Simulation summary

compound	space group	functional	computed band gap by DD-RSH-CAM [eV]
Ba₈K₄SbAs₃O₄	Pm	DD-RSH-CAM	1.38
Ba5V3O12F	P63/m	DD-RSH-CAM	7.89